Calculated properties

[r2SCAN] Rb2Al2Si3O10 (Fdd2): vibrational Helmholtz energy A_vib at 50 K = 87 meV/atom, vibrational Helmholtz energy A_vib at 100 K = 85 meV/atom, vibrational Helmholtz energy A_vib at 200 K = 74 meV/atom, vibrational Helmholtz energy A_vib at 298 K = 57 meV/atom, vibrational Helmholtz energy A_vib at 600 K = -27 meV/atom, vibrational Helmholtz energy A_vib at 1000 K = -189 meV/atom
[r2SCAN] tetragonal Y2AgO4 (I4/mmm): unscreened Drude ħω_p = 3.70 eV, smallest principal value of unscreened ħω_p = 0.01 eV, lowest plasmon energy ħω_pl = 2.03 eV, onset of interband transitions = 4.24 eV, spectral width of the transmission window above the plasmon = 2.21 eV, solar absorptance α_s (opaque) = 58 %
[r2SCAN + SOC] cubic CuSc5S8 (F-43m), free holes (remark: The undoped crystal's own electrons and holes change the coefficient by 10 μV/K or more up to 10¹⁸ per cm³ at 900 K, and the second set's often at heavier doping and lower temperature too. Those values hang on the gap, and on giving electrons and holes the same relaxation time. r2SCAN usually makes a gap too narrow. HSE06 gives these bands a gap of 2.09 eV): thermoelectric power (TEP) at 900 K with doping of 1e+18 per cubic centimetre = 272 μV K⁻¹, thermoelectric power (TEP) at 900 K with doping of 1e+19 per cubic centimetre = 603 μV K⁻¹, thermoelectric power (TEP) at 900 K with doping of 1e+20 per cubic centimetre = 414 μV K⁻¹, thermoelectric power (TEP) at 900 K with doping of 1e+21 per cubic centimetre = 215 μV K⁻¹
[r2SCAN+rVV10] TeSe3O (P1): elastic constant C45 = -1.0 GPa, elastic constant C46 = 2.6 GPa, elastic constant C56 = -5.8 GPa
[r2SCAN] tetragonal La4YIn5 (P4/mmm): 5d-projected local density of states at the Fermi level per eV per lanthanum atom = 0.58, 4f-projected local density of states at the Fermi level per eV per lanthanum atom = 0.065, 4d-projected local density of states at the Fermi level per eV per yttrium atom = 0.44, 5s-projected local density of states at the Fermi level per eV per indium atom = 0.042, 5p-projected local density of states at the Fermi level per eV per indium atom = 0.20
[r2SCAN] FrRbKAs (F-43m): formation energy from the elements = -0.38 eV per atom
[r2SCAN] La3Ir2 (P-3m1): imaginary part of the interband dielectric function at 0.5 eV = 49, imaginary part of the interband dielectric function at 0.75 eV = 38, imaginary part of the interband dielectric function at 1 eV = 30, imaginary part of the interband dielectric function at 1.25 eV = 14, imaginary part of the interband dielectric function at 1.5 eV = 9.5, imaginary part of the interband dielectric function at 2 eV = 13
[r2SCAN+rVV10] orthorhombic SrSnS2 (Pmn2_1): compression modulus = 48 GPa
[r2SCAN+rVV10] orthorhombic ordered Cs0.6Na0.4Br (Immm): mean atomic volume = 35.4 A^3/atom
[HSE06] tetragonal CoIn2 (I4/mcm) (remark: doubtful; without LO-TO splitting): ω_max(Γ) = 237 cm⁻¹
[r2SCAN] cubic TaMn4Zn (F-43m): 5d-projected local density of states at the Fermi level per eV per tantalum atom = 0.50, 3d-projected local density of states at the Fermi level per eV per manganese atom = 0.53, 3d-projected local density of states at the Fermi level per eV per zinc atom = 0.015
[r2SCAN with HSE06 band edges] geikielite (MgTiO3), Mg-on-Ti antisite (MgTi): (-1/-2) level relative to the valence band maximum = 1.86 eV, (-1/-2) level's depth below the conduction band minimum = 3.45 eV
[r2SCAN + SOC] rhombohedral Co2Ni3 (R-3m): spin contribution to the magnetization = 1.27 T [expt.: Ni0.6Co0.4 (alloy, fcc, Fm-3m): saturation magnetisation = 1.16 T]
[r2SCAN] rhombohedral CdHgSeTe (R3m), +3% biaxial strain parallel to (0001), zero out-of-plane strain: calculated bandgap = 0.00 eV
[r2SCAN] tetragonal Mg2Pd2Sn (P4/mbm): magnitude of e²qQ/h at the Pd site = 40.9 MHz, highest pure quadrupole resonance frequency of palladium = 12.3 MHz, V_zz at the Sn nucleus = 15.5 ×10²¹ V/m², (V_xx − V_yy)/V_zz at the Sn site = 0.00
[r2SCAN] NiAu3 (P4/mmm): elastic constant C11 = 184 GPa, elastic constant C12 = 143 GPa, elastic constant C13 = 156 GPa, elastic constant C33 = 178 GPa, elastic constant C44 = 60.8 GPa, elastic constant C66 = 53.8 GPa